First-principles data

* CuBe (Pm-3m, #221): r2SCAN+rVV10, from the Fermi surface mean plasma frequency 9.75 eV
* Y3C5 (P4/mmm, #123): r2SCAN, from the Fermi surface mean plasma frequency 2.65 eV
* Rh3Sb (Pmmn, #59): r2SCAN, from the Fermi surface mean plasma frequency 3.77 eV
* Sr2Cu5Al5 (Cmmm, #65): r2SCAN, from the Fermi surface mean plasma frequency 4.82 eV